First-principles data

With a learned potential (on structures that it relaxed and DFT didn't), we obtain for BaHf4S8 [R3m] (ion: Ba, by: interstitial, directions: 1) a Ba interstitial migration barrier (MLIP) of 0.38 eV.